Simulation summary

rVV10 gives Fe7Pt [Pmmm] a cell volume V of 100.2 Å³ and a number of formula units Z of 1. DFT-r2SCAN predicts that Mg2Pt4Si [P4/mmm, No. 123] has a unit cell volume of 108.6 Å³, a number of atoms in the cell of 7 and a volume per atom of 15.51 Å³. PET-MAD-S 1.6 (machine-learned potential) predicts that ordered Ge0.75Si0.25 [R3m, No. 160] has a unit cell volume (hexagonal axes) of 265.5 Å³ and a number of atoms in the cell of 12. DFT-r2SCAN gives UAu2Al2 [P-3m1, No. 164] a volume of the conventional unit cell of 109.9 Å³ and a number of atoms in the cell of 5. DFT-PBEsol gives LaAlS3 [R-3c, No. 167] a cell volume V (hexagonal axes) of 598.4 Å³ and a number of formula units Z of 6. DFT-PBEsol gives Ba2PbAsBi [Cmc21, No. 36] a volume of the unit cell (20 atoms) of 755.4 Å³. DFT-r2SCAN gives Pt4Ge4TeS3 [R3, No. 146] a volume of the conventional unit cell (hexagonal axes, 36 atoms) of 653.0 Å³ and a volume per atom of 18.14 Å³. DFT-r2SCAN predicts that SrThNi4Ge2As2 [P4/mmm, No. 123] has a volume of the unit cell (Z = 1) of 174.0 Å³ and a volume per atom of 17.40 Å³. PET-OMat-S (machine-learned potential) gives NiAg3 [Pm-3m] a unit-cell volume (4 atoms) of 63.84 Å³ and a volume per atom of 15.96 Å³. DFT-r2SCAN gives BaGaSi5 [Pnma, No. 62] a cell volume V of 577.6 Å³, a number of atoms in the cell of 28 and a volume per atom of 20.63 Å³. DFT-r2SCAN gives Y4ScIn3 [R-3m] a conventional cell volume (hexagonal axes, Z = 3) of 653.3 Å³. DFT-r2SCAN gives CaYZn4 [Immm, No. 71] a unit cell volume of 246.5 Å³, a number of formula units Z of 2 and a volume per atom of 20.54 Å³. DFT-PBE gives LiPd2Ga2 [P-3m1, No. 164] a unit-cell volume of 81.50 Å³ and a number of formula units Z of 1. DFT (LDA) gives LiBr [Pm-3m] a volume of the conventional unit cell of 39.71 Å³, a number of formula units Z of 1 and a volume per atom of 19.86 Å³. DFT-PBE gives cubic perovskite LiTaO3 a volume of the conventional unit cell of 62.16 Å³, a number of formula units Z of 1 and a volume per atom of 12.43 Å³. rev-vdW-DF2 predicts that Ta2NbWSe8 [Pmm2] has a unit cell volume of 261.1 Å³ and a number of formula units Z of 1. DFT-r2SCAN gives PbZrF8 [P-4, No. 81] a unit cell volume (Z = 1) of 112.7 Å³. DFT-HSE06 predicts that MoNi2 [Cmcm, No. 63] has a conventional cell volume of 142.4 Å³ and a number of atoms in the cell of 12. DFT-PBEsol predicts that TlBiSe2 [R-3m, No. 166] has a conventional cell volume (hexagonal axes) of 343.3 Å³, a number of formula units Z of 3 and a volume per atom of 28.61 Å³. optPBE-vdW gives NaAuSe2 [C2/m, No. 12] a unit cell volume of 214.1 Å³ and a number of atoms in the cell of 8. DFT-PBEsol predicts that KTlCu2BrCl3 [P1, No. 1] has a volume of the unit cell of 214.9 Å³ and a number of atoms in the cell of 8. DFT-r2SCAN predicts that Na2AgF4 [P21/c, No. 14] has a unit cell volume (Z = 2) of 187.0 Å³ and a volume per atom of 13.36 Å³. HSEsol predicts that Ni7Ga [I4/mmm, No. 139] (remark: doubtful) has a conventional cell volume of 171.5 Å³, a number of formula units Z of 2 and a volume per atom of 10.72 Å³. DFT-PBEsol gives Sn2CGe [P3m1] a unit cell volume of 173.8 Å³ and a number of formula units Z of 2. DFT-r2SCAN predicts that Cr4AuGeC2 [P-6m2, No. 187] has a cell volume of 90.64 Å³ and a number of atoms in the cell of 8. DFT-PBEsol gives ordered ZnGa1.5Al1.5 [Immm, No. 71] a unit cell volume of 257.4 Å³, a number of atoms in the cell of 16 and a volume per atom of 16.09 Å³. DFT-PBEsol gives CuGaOSe [P3m1] a volume of the conventional unit cell of 66.62 Å³ and a number of atoms in the cell of 4. DFT-r2SCAN predicts that ScTaPd6 [Cmmm, No. 65] has a cell volume V of 740.8 Å³ and a number of formula units Z of 6. PBE+D3(BJ) predicts that Tl2AlGaSSe3 [P3m1, No. 156] has a unit-cell volume of 210.7 Å³ and a number of formula units Z of 1. r2SCAN+rVV10 gives C16H13BrN2O3 [Cc, No. 9] a unit-cell volume of 1396 Å³ and a number of atoms in the cell of 140. PET-OMat-S (machine-learned potential) gives Ti2Ir2SiGe [P-6m2, No. 187] a volume of the unit cell of 89.61 Å³ and a number of formula units Z of 1. PET-OMAD-S (machine-learned potential) gives In2Al2PSb3 [P-4m2, No. 115] a unit-cell volume of 235.0 Å³, a number of formula units Z of 1 and a volume per atom of 29.38 Å³.